DFT results

We ran r2SCAN on Ag3Mg2P5O16 (P2/c) and found that its energy above the convex hull is 3 meV atom⁻¹, its atomization energy per atom is 5.03 eV per atom and its density is 3.83 g/cc.

When Eu2(CO3)3 (C2) is calculated with r2SCAN, the energy above the convex hull is 0.0 meV atom⁻¹, the atomization energy per atom is 5.95 eV per atom and the density is 4.02 g/cc.

We ran r²SCAN+rVV10 on Tl2US4 (Pbam) and found that its energy above the convex hull is 41 meV atom⁻¹, its atomization energy per atom is 4.25 eV per atom, its density is 6.71 g/cc and its formation energy with SOC is -0.939 eV per atom.

When K4PbU3O12 (Im-3m) is calculated with r2SCAN, the energy above the convex hull is 3 meV atom⁻¹, the atomization energy per atom is 5.65 eV per atom, the density is 6.36 g/cc and the formation energy with SOC is -2.828 eV per atom.